DFT results

We ran r²SCAN+rVV10 on Hg$_2$ZnCdSeTe$_3$ (No. 8) (remark: doubtful: it includes the strain energy of another functional's geometry) and found that its mixing enthalpy with respect to R3m CdHg$_3$SeTe$_3$ and R3m CdZn$_3$SeTe$_3$ is 2.584 meV/atom.